Calculated properties

According to DFT (r2SCAN), CSi9 (space group I-4) has a conventional cell volume of 353.0 Å³ and a number of atoms in the cell of 20. According to DFT-LDA, zinc-blende AlP (space group F-43m) has a conventional cell volume (Z = 4) of 160.3 Å³. At the r²SCAN0 level, KZnP3O9 (space group #188) shows a conventional cell volume (Z = 2) of 368.8 Å³ and a volume per atom of 13.17 Å³. At the r²SCAN+U+rVV10 level, V2F9 (space group Cc) shows a conventional cell volume of 525.4 Å³ and a number of formula units Z of 4.